DFT results

PBEsol gives NaClF6 in R-3m, No. 166 a conventional cell volume (hexagonal axes, Z = 3) of 341.6 Å³.